Q: What does r²SCAN+rVV10 give for gold(111) (Fm-3m) deposited on strontium peroxide (001) (I4/mmm) (remark: this method failed a lab check: work of separation)?
A: The ideal work of separation is 0.661 J/m².

Q: What does r²SCAN+rVV10 give for the interface between platinum(001) and rock salt-structured calcium oxide (001) (remark: this method failed a lab check: a work of adhesion's change between two substrates)?
A: The ideal work of separation is 1.24 J/m², the work of adhesion (capped at twice the metal surface energy) is 1.24 J/m² and the equilibrium contact angle is 120 deg.

Q: What does r²SCAN+rVV10 give for pentatitanium trisilicide (10-10) (P6_3/mcm) deposited on tin selenide (100) (Pnma) (remark: this method failed a lab check: work of separation)?
A: The ideal work of separation is 2.29 J/m².

Q: What does r²SCAN+rVV10 give for P-43m Cu3VSe4(110) on F-43m GaP(110)?
A: The ideal work of separation is 0.939 J/m², the shortest interfacial contact distance is 2.19 Å and the interface dipole potential step ΔV is -0.370 eV.

Task: estimate the r²SCAN+rVV10 result for aluminum arsenide (110) (F-43m) deposited on hafnium diselenide (0001) (P-3m1).
Answer: ideal work of separation 0.217 J/m², shortest interfacial contact distance 3.39 Å and interface dipole potential step ΔV -0.0554 eV

Q: What does r²SCAN+rVV10 give for Pbam PbZrO3(001) on F-43m ZnTe(100)?
A: The ideal work of separation is 1.01 J/m², the shortest interfacial contact distance is 1.91 Å and the interface dipole potential step ΔV is -1.00 eV.

Task: estimate the r²SCAN+rVV10 result for Pnma TiB(001) on P-3m1 MgAl2C2(0001) (remark: this method failed a lab check: work of separation).
Answer: ideal work of separation 2.79 J/m²

Q: What does r²SCAN+rVV10 give for calcium stannate (0001) (R-3) deposited on SrGa4O7(100) (C2/c)?
A: The ideal work of separation is 2.25 J/m², the shortest interfacial contact distance is 1.85 Å and the interface dipole potential step ΔV is -3.81 eV.

Task: estimate the r²SCAN+rVV10 result for Hf2Te(001) (C2/m) deposited on rhodium(100) (Fm-3m).
Answer: ideal work of separation 3.05 J/m², shortest interfacial contact distance 2.42 Å and work function of the film minus that of the substrate -1.71 eV

Q: What does r²SCAN+rVV10 give for titanium dioxide (100) (P4_2/mnm) deposited on Ba3W2O9(11-20) (R-3c)?
A: The ideal work of separation is 0.688 J/m², the shortest interfacial contact distance is 1.76 Å and the interface dipole potential step ΔV is 2.35 eV.

Task: estimate the r²SCAN+rVV10 result for hafnium trisulfide (001) (P2_1/m) deposited on bismuth stannate (110) (Fd-3m).
Answer: ideal work of separation 0.24 J/m², shortest interfacial contact distance 2.97 Å and interface dipole potential step ΔV -0.61 eV

Task: estimate the r²SCAN+rVV10 result for titanium nitride (100) (Fm-3m) deposited on barium fluoride (111) (Fm-3m), coincidence cell 3 (remark: this method failed a lab check: work of separation).
Answer: ideal work of separation 0.548 J/m²